{"compound": "Y2MgAu3Zn4", "space_group": "P-4m2", "method": "DFT-r2SCAN", "Y-4d N(EF) per eV per Y atom": 0.96, "Au-5d N(EF) per eV per Au atom": 0.071, "Zn-3d N(EF) per eV per Zn atom": 0.008}